{"compound": "CrFeCo14", "space_group": "P4/mmm", "method": "DFT (r2SCAN)", "magnetic moment per atom [μB per atom]": 1.55}